First-principles data

ZnBe2Br6 (Pmm2)
functional: r²SCAN+rVV10
unit cell volume (Z = 1): 227.9 Å³

MgTaPdAu (P4mm)
functional: PET-OMat-S (machine-learned potential)
unit cell volume (Z = 1): 67.78 Å³

pyrite-type CoTe2
functional: r²SCAN+rVV10
unit cell volume (12 atoms): 254.6 Å³

SrPbAsBr (Pmm2)
functional: PBE+D3
unit cell volume (Z = 1): 172.0 Å³

CsNa2CuSe2 (P4mm)
functional: r2SCAN meta-GGA
unit cell volume: 189.0 Å³
number of atoms in the cell: 6

Al2B (I4/m)
functional: r2SCAN meta-GGA
unit cell volume (12 atoms): 143.2 Å³

Zn7Be7Se10S4 (P3)
functional: r2SCAN meta-GGA
unit cell volume (Z = 1): 529.2 Å³

NdGa2Sb (P4/mmm)
functional: SevenNet-l3i5 (machine-learned potential)
unit cell volume (Z = 1): 95.26 Å³

CaInAsO (P63mc)
functional: SevenNet-0 (machine-learned potential)
unit cell volume (8 atoms): 177.4 Å³

VNi7Ge2 (I4/mmm)
functional: DFT (PBEsol)
unit cell volume: 242.6 Å³
number of atoms in the cell: 20
volume per atom: 12.13 Å³

Ti2Sn3O10 (Cmmm)
functional: MACE-MPA-0 (machine-learned potential)
unit cell volume: 707.6 Å³
number of formula units Z: 4
volume per atom: 11.79 Å³

RbMgCuSe2 (Cmme)
functional: MACE-MPA-0 (machine-learned potential)
unit cell volume: 572.9 Å³
number of atoms in the cell: 20